Calculated properties

formula, symmetry, theory, volume per atom [A^3/atom]
TiPtSi, P6_3mc, rev-vdW-DF2, 15.4